DFT results

## wurtzite cadmium telluride (P6₃mc)
r²SCAN results
lowest optical phonon at the zone centre (negative if imaginary): 28.32 cm⁻¹